[DFT (r2SCAN)] Pd4Ni2As3 in Amm2: Drude plasma energy ħΩ_p = 3.97 eV, r.m.s. Fermi speed = 3.78 ×10⁵ m/s, ρ·λ = 13.4 ×10⁻¹⁶ Ω m², smallest principal plasma frequency = 3.76 eV, largest principal plasma frequency = 4.16 eV, ρλ along the most favorable axis = 12.8 ×10⁻¹⁶ Ω m²
[r2SCAN+rVV10] C24H14F12N4O8Rh2 in P-1: V_zz(Rh) = -13.4 ×10²¹ V/m², η of the EFG at Rh = 0.35
[r2SCAN shifted to the HSE06 gap] V2Mg2SrO8 in I41cd: long-wavelength limit of the optical refractive index n_∞ = 1.96, high-frequency dielectric constant = 3.84, index of refraction n for 589 nm light = 2.01, long-wavelength Δn = 0.041, optical birefringence at 589 nm = 0.044, Abbe number V_d = 29
[hybrid DFT (HSE06)] ordered FrBr0.4I0.6 in C2/m, (110) face, 20.3 Å film: surface energy = 0.17 J/m²
[DFT (r2SCAN)] V2AlC MAX phase in P63/mmc: density = 4.95 g/cm^3, decomposition energy (negative if stable) = -37 meV atom⁻¹, crystal binding energy relative to isolated atoms = 5.73 eV/atom, density of states at the Fermi energy = 0.59 per eV per atom [experiment: density 4.81 g/cm³ (polycrystal)]
[r2SCAN with HSE06 band edges] Bi7Ta3O18 in P1, interstitial Ta (remark: further charges may be stable): ε(5+/3+) − E_v = 2.86 eV, E_c − ε(5+/3+) = 0.81 eV
[HSE06 with spin–orbit coupling] MgBa2As2 in Cmc21: intrinsic a-axis thermopower at 900 K = -356 uV/K, intrinsic b-axis thermopower at 900 K = -59 uV/K, Seebeck coefficient S_c of the undoped material at 900 K = -392 uV/K
[DFT (r2SCAN)] Ca3Ce2PuN6 in C2/m: formation energy per atom = -1.50 eV/atom